Computed values

compound, space group, functional, remark, result, expt.
Cu3Au-type Ni3Mn, -, DFT (r2SCAN), -, crystal density 8.59 g/cm^3; decomposition energy (negative if stable) -33 meV atom⁻¹; atomisation energy per atom 4.50 eV atom⁻¹; DOS at the Fermi level 0.44 per eV per atom, -
PtFrClF5, "Cm, monoclinic", DFT (PBEsol), -, crystal density 5.385 g/cm^3; mean nearest-neighbor separation 2.108 angstrom; a 9.557 angstrom; c lattice constant 6.700 angstrom; interaxial angle β in the conventional cell 121.7 deg; mean shortest distance from F to any other atom 1.915 angstrom, -
amorphous As27Si5S55.8Te12.2, -, a learned potential, -, density (d) 3.193 g/cm^3; number density 34.881 atoms/nm³; mean coordination number 2.385, -
Rh2Y2Ge, "C2/c, monoclinic", DFT (r2SCAN), -, crystal density 7.64 g/cm^3; decomposition energy (negative if stable) 42 meV atom⁻¹; atomisation energy per atom 5.54 eV atom⁻¹; DOS at the Fermi level 0.65 per eV per atom, -
FeLa4Ge, "P-1, triclinic", DFT (r2SCAN), -, crystal density 6.34 g/cm^3, -
PtZn3Cd8Te12, "P1, triclinic", r²SCAN+rVV10, -, crystal density 6.08 g/cm^3; decomposition energy (negative if stable) 86 meV atom⁻¹; atomisation energy per atom 2.59 eV atom⁻¹, -
MgSiO3 post-perovskite, Cmcm, r²SCAN+rVV10, -, crystal density 4.14 g/cm^3; decomposition energy (negative if stable) 224 meV atom⁻¹; atomisation energy per atom 5.92 eV atom⁻¹, "MgSiO3 (orthoenstatite, Pbca): density 3.204 g/cm³ (calculated from X-ray cell)"
non-crystalline 54.9TiO2–35.2ZrO2–9.9La2O3 (mol%), -, r²SCAN+rVV10, a learned potential made the glass, volumetric mass density 4.98 g/cm^3, -
FeBi2O6, "C2/c, monoclinic", DFT (r2SCAN), -, crystal density 7.72 g/cm^3; decomposition energy (negative if stable) 67 meV atom⁻¹; atomisation energy per atom 4.06 eV atom⁻¹, -
non-crystalline Ge49Te51, -, r²SCAN+rVV10, a learned potential made the glass, mass per unit volume 5.524 g/cm^3; elastic modulus 29.996 GPa; mean coordination number 2.988; average bond length 2.698 angstrom; formation energy per atom 0.065 eV atom⁻¹, -
Ti6CsGe2Si4Te6, "Fmmm, orthorhombic", DFT (r2SCAN), -, crystal density 4.87 g/cm^3; decomposition energy (negative if stable) 27 meV atom⁻¹; atomisation energy per atom 4.35 eV atom⁻¹; DOS at the Fermi level 0.32 per eV per atom, -
non-crystalline 82.4HfO2–17.6Nb2O5 (mol%), -, r²SCAN+rVV10, a learned potential made the glass, mass per unit volume 7.812 g/cm^3; elastic modulus 132.029 GPa; average number of nearest neighbors per cation 6.396; average bond length 2.076 angstrom; formation energy per atom -3.436 eV atom⁻¹, -
non-crystalline 26.6Ta2O5–46.8HfO2–26.6SiO2 (mol%), -, r²SCAN+rVV10, a learned potential made the glass, mass per unit volume 6.968 g/cm^3; elastic modulus 92.908 GPa; average number of nearest neighbors per cation 5.419; average bond length 1.958 angstrom; formation energy per atom -3.230 eV atom⁻¹, -
FeGeF7, "C2221, orthorhombic", r²SCAN+U+rVV10, -, crystal density 4.28 g/cm^3; decomposition energy (negative if stable) 18 meV atom⁻¹, -
NbK2Se3, "C2/m, monoclinic", r²SCAN+rVV10, -, crystal density 4.15 g/cm^3; decomposition energy (negative if stable) 121 meV atom⁻¹; atomisation energy per atom 3.94 eV atom⁻¹; DOS at the Fermi level 0.45 per eV per atom, -
Rh4GeSb3, "Pm, monoclinic", r²SCAN+rVV10, -, crystal density 10.04 g/cm^3; decomposition energy (negative if stable) 11 meV atom⁻¹; atomisation energy per atom 5.01 eV atom⁻¹; DOS at the Fermi level 0.36 per eV per atom, -
non-crystalline 73.6HfO2–22.8ZrO2–3.6Al2O3 (mol%), -, r²SCAN+rVV10, a learned potential made the glass, mass per unit volume 8.295 g/cm^3; elastic modulus 145.036 GPa; average number of nearest neighbors per cation 6.355; average bond length 2.100 angstrom; formation energy per atom -3.678 eV atom⁻¹, -
AlPr12Ge8Si3, "Amm2, orthorhombic", DFT (r2SCAN), -, crystal density 6.40 g/cm^3; decomposition energy (negative if stable) 21 meV atom⁻¹; DOS at the Fermi level 0.50 per eV per atom, -
AuYF6, "C2/c, monoclinic", DFT (r2SCAN), -, crystal density 5.70 g/cm^3; decomposition energy (negative if stable) 62 meV atom⁻¹; atomisation energy per atom 4.37 eV atom⁻¹, -
CrMgN2, "C2/c, monoclinic", DFT (r2SCAN), -, crystal density 4.65 g/cm^3; atomisation energy per atom 4.45 eV atom⁻¹; DOS at the Fermi level 0.357 per eV per atom, -
Sn3In3Sb2, "P-4m2, tetragonal", DFT (r2SCAN), -, crystal density 5.54 g/cm^3; atomisation energy per atom 2.83 eV atom⁻¹; DOS at the Fermi level 0.17 per eV per atom, -
In2MgN2, "R-3m, rhombohedral", rev-vdW-DF2, -, crystal density 6.37 g/cm^3; decomposition energy (negative if stable) 30 meV atom⁻¹, -
CuPdO3, Cmmm, DFT (r2SCAN), elastically unstable, crystal density 6.84 g/cm^3, -
amorphous Co77P18B5, -, DFT (r2SCAN), a learned potential made the glass, volumetric mass density 8.07 g/cm^3, -